First-principles data

Q: What does r2SCAN with HSE06 band edges give for the TiSi₂/Si(111) interface, with segregated Hf (remark: this method failed its lab check)?
A: The electron injection barrier is 0.46 eV and the hole injection barrier is 0.66 eV.

Task: estimate the r2SCAN with HSE06 band edges result for Ni3Si on InGaAs2(001) (remark: this method failed its lab check).
Answer: electron injection barrier 0.05 eV and hole injection barrier 0.47 eV

Q: What does r2SCAN+rVV10 with HSE06 band edges give for MgBr₂(0001) with a Ta₃B₂(110) overlayer (remark: this method failed a lab check: a barrier's change between two metals on one substrate)?
A: The electron injection barrier is 1.68 eV and the hole injection barrier is 3.78 eV.

Q: What does r2SCAN with HSE06 band edges give for the TiSi/Si(001) interface, with segregated La (remark: this method failed its lab check)?
A: The electron injection barrier is 0.25 eV and the hole injection barrier is 0.87 eV.

Q: What does r2SCAN+rVV10 with HSE06 band edges give for the Ta₂O₅(100)/Cr(110) interface?
A: The electron injection barrier is 0.930 eV.

Q: What does r2SCAN with HSE06 band edges give for the Ti/O-terminated diamond(110) interface (remark: this method failed its lab check)?
A: The electron injection barrier is 3.38 eV and the hole injection barrier is 1.92 eV.

Q: What does r2SCAN with HSE06 band edges give for the HfRh/InAs(001) interface (remark: this method failed its lab check)?
A: The electron injection barrier is -0.42 eV and the hole injection barrier is 0.67 eV.

Q: What does r2SCAN+rVV10 with HSE06 band edges give for Pm-3n Mo3Ge(110) on P-4m2 InGaSb2(112) [zincblende (110)] (remark: this method failed a lab check: a barrier's change between two metals on one substrate)?
A: The electron injection barrier is -0.07 eV and the hole injection barrier is 0.18 eV.